## BaCuIO6 [P312]
r2SCAN results
theoretical band-gap energy: 1.35 eV

## BiRuO4 [Pc], at 300 K
r2SCAN results
phonon frequency below which 50% of the heat is carried for a grain size of 100 nm: 71 cm^-1
phonon frequency below which 90% of the heat is carried for a grain size of 100 nm: 290 cm^-1

## NaCa2CrCl8 [P2/m]
r²SCAN+U+rVV10 shifted to the HSE06 gap results
n (λ = 589 nm, E at 41° to c): 1.79
index of refraction at 589 nm along a principal axis tilted 40° from a: 1.79
refractive index along the b axis at 589 nm: 1.80

## HfAgB [P-3m1]
r2SCAN results
real part of the dielectric function at 633 nm: -9.8
ε2 at 633 nm: 17

## C11H12N4O [C2/c]
r²SCAN+rVV10 results
electron density-of-states effective mass: 7.5 m_0
effective density of states for electrons at T = 300 K: 5.2e+20 cm^-3
energy offset of the second conduction band from the first: 0.00 eV
hole effective mass mp*: 10 m_0
mh* (DOS): 12 m_0
VB effective density of states at 300 K: 9.9e+20 cm^-3

## Y3AuO6 [P-1], hole carriers
HSE06 with spin–orbit coupling results
Seebeck coefficient (1e+18 cm⁻³ doping, 600 K): 763 μV/K
Seebeck coefficient (1e+19 cm⁻³ doping, 600 K): 565 μV/K
Seebeck coefficient (1e+20 cm⁻³ doping, 600 K): 369 μV/K
Seebeck coefficient (1e+21 cm⁻³ doping, 600 K): 184 μV/K

## CsNa2Be6(BO3)5 [C2]
HSE06 results
theoretical band-gap energy: 6.19 eV

## CuPH2Se4 [P1]
r2SCAN results
average atomic basin volume of copper from Bader analysis: 15.7 Å³
average atomic basin volume of phosphorus from Bader analysis: 15.9 Å³
average atomic basin volume of hydrogen from Bader analysis: 6.6 Å³
average atomic basin volume of selenium from Bader analysis: 30.9 Å³

## NH4(H2O2)F [Pnma]
r²SCAN+rVV10 results
occupation n_2p per F atom: 5.7
fluorine 2p band centre (filled states only, valence band top at zero): -2.82 eV

## CaSi7N10 [Pc], hole carriers
HSE06 with spin–orbit coupling results
Seebeck coefficient (1e+18 cm⁻³ doping, 600 K): 758 μV/K
Seebeck coefficient (1e+19 cm⁻³ doping, 600 K): 560 μV/K
Seebeck coefficient (1e+20 cm⁻³ doping, 600 K): 362 μV/K
Seebeck coefficient (1e+21 cm⁻³ doping, 600 K): 170 μV/K

## MgCd4Te5 [I-4m2], Te on Cd's site, site 4e at 0 0 0.4
r²SCAN+rVV10 with HSE06 band edges results
remark: further charges may be stable
no. of unpaired e⁻ (charge +2): 0.00
no. of unpaired e⁻ (charge +1): 1
no. of unpaired e⁻ (charge 0): 0.00
no. of unpaired e⁻ (charge -2): 0.00

## Th2NbN3 [Immm]
r2SCAN results
density ρ: 10.63 g cm⁻³
cohesive energy per atom: 7.00 eV/atom
electronic density of states at the Fermi level N(EF): 0.377 per eV per atom

## POCl3 [Pmn21], at 4.5 GPa
OFR2 results
median energy of optical excitations: 10.10 eV

## InGa2Al2P5 [Imm2], on the lattice of InGa2Al2As5
HSE06 results
theoretical band-gap energy: 2.00 eV

## BaMgAsF [P4/nmm]
r²SCAN shifted to the HSE06 gap results
theoretical offset of the absorption onset above the band gap: 0.79 eV
threshold energy for direct absorption of 10 per micrometer: 3.52 eV
α_dir(589 nm): 0.00 per μm
theoretical maximum power conversion efficiency of a 0.5 μm thick solar cell from direct absorption: 4.7 %

## KCa12Si4O18(SO4)2F [R-3m]
r2SCAN results
ΔEf: -3.08 eV/atom

## CrMn2Ru [Fm-3m]
r2SCAN results
remark: metallic, and in good metals electrons carry most of the heat
K/μ: 1.78
longitudinal speed of sound: 5.63 km/s
transverse speed of sound: 3.19 km/s
average acoustic velocity: 3.55 km/s
Debye temperature: 441 K
minimum lattice contribution to the thermal conductivity: 1.2 W/mK

## Fe4O5 [Cmcm]
r²SCAN+U results
maximum phonon frequency: 617 cm^-1
highest Γ-point LO phonon wavenumber: 617 cm^-1
average phonon frequency: 322 cm^-1
first-moment Debye temperature: 618 K
width of the largest phonon bandgap: 0 cm^-1
zero-point energy (ZPE): 59.9 meV/atom

## zinc-blende GaAs [F-43m], Ga vacancy
HSE06 results
remark: v_Ga can rearrange into a lower defect; shallow levels aren't counted
highest stable charge state: 0 e
minimum stable charge: -3 e

## Na2TlInBr4 [P2/m]
N12 results
average high-frequency dielectric constant: 3.828
directionally averaged long-wavelength refractive index: 1.957

## amorphous Te60Ge35Sb5
r²SCAN with HSE06's shift results
remark: a learned potential made the glass
refractive index (1550 nm): 4.822

## amorphous Ta2O5-GeO2-WO3 (molar ratio 25:40:35)
r2SCAN results
remark: a learned potential made the glass
static dielectric constant ε0: 10.881

## amorphous Ta2O5-Y2O3-SiO2 (molar ratio 46.8:33.3:19.8)
r2SCAN results
remark: a learned potential made the glass
static dielectric constant ε0: 17.5

## Cs2CuP [Cmcm]
r²SCAN+rVV10 results
electron effective mass along b: 0.29 m_0
electron m* (∥ a): 0.49 m_0
electron effective mass along the c axis: 0.51 m_0